First-principles data

Task: estimate the optB88-vdW result for VCo3B2 (P6/mmm).
Answer: cell volume V (Z = 1) 57.01 Å³